PBEsol on HSE06 bands gives electron transport in orthorhombic ordered Ga0.5Al0.5N [Pmc21, #26] a drift mobility at 300 K of 930 cm²/(V s), a weighted mobility at 300 K of 130 cm²/(V s), a diffusion coefficient at 300 K of 24 cm²/s, a momentum relaxation time at 300 K of 140 fs, an acoustic branches share of resistance to nearest 5 percent of 30 and a conductivity mass at 300 K of 0.27 m_e.

PBEsol on HSE06 bands predicts that electrons in Mg2GeO4 [Fd-3m] has a drift mobility at 300 K of 290 cm²/(V s), a weighted mobility at 300 K of 59 cm²/(V s), a diffusion coefficient at 300 K of 7.5 cm²/s, a momentum relaxation time at 300 K of 58 fs, an acoustic branches share of resistance to nearest 5 percent of 0.00 and a conductivity mass at 300 K of 0.36 m_e.

PBEsol on HSE06 bands gives hole-type charge carriers in 2H-MoSe2 a drift mobility at 300 K of 210 cm²/(V s), a weighted mobility at 300 K of 170 cm²/(V s), a diffusion coefficient at 300 K of 5.4 cm²/s, a momentum relaxation time at 300 K of 110 fs, an acoustic branches share of resistance to nearest 5 percent of 50 and a conductivity mass at 300 K of 0.88 m_e.

PBEsol on HSE06 bands+SOC gives hole-type charge carriers in orthorhombic Sb2Se3 [Pnma, #62] a drift mobility at 300 K (a) of 2.6 cm²/(V s), a drift mobility at 300 K (b) of 17 cm²/(V s) and a drift mobility at 300 K (c) of 25 cm²/(V s).